Calculated properties

vdW-DF-C09 predicts that HfMo2W2Zr (space group Imm2) has a unit cell volume of 215.6 Å³, a number of formula units Z of 2 and a volume per atom of 17.97 Å³. PET-MAD-S 1.6 (machine-learned potential) gives MoNb3Si2Ti2 (space group C2) a unit cell volume of 251.2 Å³ and a number of atoms in the cell of 16.